Calculated properties

1. sulvanite-type TaCu3Te4, Fe substitutional on Ta (FeTa): r2SCAN+rVV10 with HSE06 band edges (0/+1) charge transition level above the VBM 0.35 eV, (0/+1) charge transition level below the CBM 1.36 eV, (-1/0) charge transition level above the VBM 0.78 eV, (-1/0) charge transition level below the CBM 0.94 eV, (-2/-1) charge transition level above the VBM 1.22 eV, (-2/-1) charge transition level below the CBM 0.49 eV
2. Ag10Si4O13 [P-1, no. 2], C substitutional on O (CO), 2i site at (0.18, 0.12, 0.22): DD-RSH-CAM (0/+1) charge transition level above the VBM 0.88 eV, (0/+1) charge transition level below the CBM 1.74 eV, (-1/0) charge transition level above the VBM 2.06 eV, (-1/0) charge transition level below the CBM 0.55 eV
3. GeAt4O12 [P-1, no. 2], Ni substitutional on At (NiAt), 2i site at (0.01, 0.72, 0.33): HSE06 hybrid DFT (0/+1) charge transition level above the VBM 0.68 eV, (0/+1) charge transition level below the CBM 2.62 eV, (-3/0) charge transition level above the VBM 1.56 eV, (-3/0) charge transition level below the CBM 1.74 eV, (-4/-3) charge transition level above the VBM 2.89 eV, (-4/-3) charge transition level below the CBM 0.42 eV
4. La3AlO6 [Cmc21], O vacancy, site 8b at 0.16 0.01 0.27: r2SCAN with HSE06 band edges (-2/-1) charge transition level above the VBM 5.39 eV, (-2/-1) charge transition level below the CBM 0.41 eV
5. HfZrO4 [Pc], Ta on Hf's site next to a vacancy of O, an ordered alloy: r2SCAN meta-GGA (remark: some electrons of Ta_Hf–v_O(-5) may be the host's own; Ta_Hf–v_O(-5) may not be converged) (-5/-3) charge transition level above the VBM 4.70 eV
6. cubic Mg3N2, O substitutional on N (ON), on the 24d position, fractional coordinates 0.28, 0, 0.25: DD-RSH-CAM (remark: further charges may be stable) (0/+1) charge transition level above the VBM 3.31 eV, (0/+1) charge transition level below the CBM 0.03 eV
7. As2Se2S [C2/m], Se on S's site: r2SCAN+rVV10 with HSE06 band edges (-2/0) charge transition level above the VBM 0.85 eV, (-2/0) charge transition level below the CBM 0.26 eV
8. Al17O21N3 [P1], C on N's site, site 1a at 0.48 0.24 0.51: HSE06 hybrid DFT (-1/0) charge transition level above the VBM 2.87 eV, (-1/0) charge transition level below the CBM 3.00 eV
9. CdBiS2Br [C2/m, no. 12], antisite Br on the S sublattice (BrS), 4i site at (0.08, 0, 0.76): r2SCAN with HSE06 band edges (-1/+1) charge transition level above the VBM 2.39 eV, (-1/+1) charge transition level below the CBM 0.19 eV
10. Hf2N2S [Immm], N vacancy: r2SCAN with HSE06 band edges (-1/0) charge transition level above the VBM 2.92 eV, (-1/0) charge transition level below the CBM 0.29 eV, (-2/-1) charge transition level above the VBM 3.06 eV
11. Ga2MgBa2P4 [C2/m, no. 12], C substitutional on P (CP), 4i site at (0.21, 0, 0.18): DD-RSH-CAM (-1/+1) charge transition level above the VBM 0.58 eV, (-1/+1) charge transition level below the CBM 0.39 eV
12. Ga6Sr5O14 [P21/c, no. 14], Li substitutional on Sr (LiSr), atomic position 4e: 0.16, 0.09, 0.47: DD-RSH-CAM (remark: further charges may be stable) (-1/0) charge transition level above the VBM 2.31 eV, (-1/0) charge transition level below the CBM 4.32 eV
13. Mg4Sb2O9 [P-3c1, no. 165], antisite Sb on the Mg sublattice (SbMg), Wyckoff 4d, x = 1/3, y = 2/3, z = 0.02: DD-RSH-CAM (+1/+3) charge transition level above the VBM 4.24 eV, (+1/+3) charge transition level below the CBM 2.41 eV
14. alpha-PbO2-type GeO2, S substitutional on O (SO): DD-RSH-CAM (+2/+3) charge transition level above the VBM 0.87 eV, (+2/+3) charge transition level below the CBM 4.38 eV, (0/+2) charge transition level above the VBM 3.00 eV, (0/+2) charge transition level below the CBM 2.25 eV
15. Ag2CdSiSe2S2 [C2], F on Se's site: r2SCAN with HSE06 band edges (-1/+1) charge transition level above the VBM 1.24 eV, (-1/+1) charge transition level below the CBM 0.48 eV
16. ScGeSbO6 [P42nm, no. 102], N substitutional on O (NO), crystallographic site 4c, frac. coords. [0.18, 0.18, 0.49]: r2SCAN with HSE06 band edges (-1/0) charge transition level above the VBM 2.15 eV, (-1/0) charge transition level below the CBM 1.64 eV